DFT results

Mg₂BN₂Cl [C2/c] by DFT-PBEsol (remark: without LO-TO splitting) => top zone-centre optical mode 1737 cm-1
Ga₅PAs₄ [Imm2] by DFT (r2SCAN) => atomic volume 22.2 Å³ per atom
In₅NP₃As [Imm2] by GFN1-xTB (tight binding) => lowest Γ-point phonon frequency excluding acoustic modes (imaginary reported as negative) 26.70 cm-1
La3YV4O16 [C222] by DFT (r2SCAN) => m_e*[100] 1.1 m_e, m_e*[010] 1.4 m_e, electron effective mass along c 1.4 m_e
Pm-3m Ti3AlN(111) on Fm-3m Au(111) by r2SCAN+rVV10 => work of separation (WoS) 4.12 J/m², minimum interfacial distance 2.69 Å, contact potential difference -0.53 eV
Be2Zn3SSe4 [I-4m2], As substituting for S, 1 in 5 by hybrid DFT (HSE06) => unit-cell parameter a 3.832 Å, c lattice constant 27.39 Å, average distance from the dopant site to its 4 nearest neighbors 2.328 Å, relative variation of the volume per atom 0.744 %
TlIO₄ [I4₁/a], calculated at 300 K by DFT (r2SCAN) => κ_L along a in a single 100 nm grain 0.62 W/(m K), κ_L ∥ b (within one 100 nm grain) 0.62 W/(m K), κ_L along c in a single 100 nm grain 0.59 W/(m K)
ScBi₃S₆ [R3̄], Ce substitutional on Sc (Ce_{Sc}) by the study of a defect in HSE06 (in r2SCAN+rVV10's lattice) => donor ionisation energy E_C − E_D calculated with HSE06 1.75 eV, E_A − E_VBM of the defect (HSE06) 2.34 eV, HSE06 ionization energy of the deepest defect level, measured from the nearer band edge 0.64 eV